DFT results

LaPt4B (P6/mmm) by DFT-r2SCAN => volumetric mass density 15.39 g cm⁻³, E$_{compound}$ − E$_{competing}$ phases 3 meV atom⁻¹, atomization energy per atom 6.36 eV/atom, DOS(E$_F$) 0.28 per eV per atom
Mg$_2$CdV$_2$O$_8$ (P2$_1$/c, No. 14) by DFT-r2SCAN => volumetric mass density 3.47 g cm⁻³, E$_{compound}$ − E$_{competing}$ phases 27 meV atom⁻¹, atomization energy per atom 5.36 eV/atom
Cs$_3$TiF$_7$ (P4/mbm, No. 127) by r2SCAN+rVV10 => volumetric mass density 4.47 g cm⁻³, E$_{compound}$ − E$_{competing}$ phases -2 meV atom⁻¹, atomization energy per atom 4.70 eV/atom
Co$_3$Pt (P4/mmm, No. 123) by DFT-r2SCAN => volumetric mass density 12.71 g cm⁻³, E$_{compound}$ − E$_{competing}$ phases 89 meV atom⁻¹, atomization energy per atom 4.99 eV/atom, DOS(E$_F$) 0.75 per eV per atom